- RbMnZrF7 (Cmcm): r2SCAN+U formation energy relative to the convex hull 0.0 meV atom⁻¹, crystal density 3.99 g cm⁻³